Calculated properties

* ScZr2Zn3 (space group P4/mmm): DFT (r2SCAN) elastic shear modulus 44.7 GPa, elastic modulus (E) 117 GPa, Poisson's ratio (μ) 0.31, calculated density 6.39 g/cm^3, modulus of hydrostatic compression 102 GPa, universal anisotropy factor AU 2.2
* KBa3IrO6 (space group R-3c): DFT (r2SCAN) elastic shear modulus 39.1 GPa, elastic modulus (E) 101 GPa, Poisson's ratio (μ) 0.29, calculated density 6.59 g/cm^3, modulus of hydrostatic compression 80.2 GPa, universal anisotropy factor AU 0.08
* BaV13O18 (space group P1): r2SCAN+U elastic shear modulus 84.4 GPa, elastic modulus (E) 214 GPa, Poisson's ratio (μ) 0.27, calculated density 5.24 g/cm^3, modulus of hydrostatic compression 155 GPa, universal anisotropy factor AU 0.33
* SrLa3Al8 (space group R3m): DFT (r2SCAN) elastic shear modulus 47.4 GPa, elastic modulus (E) 115 GPa, Poisson's ratio (μ) 0.21, calculated density 4.41 g/cm^3, modulus of hydrostatic compression 65.4 GPa, universal anisotropy factor AU 0.02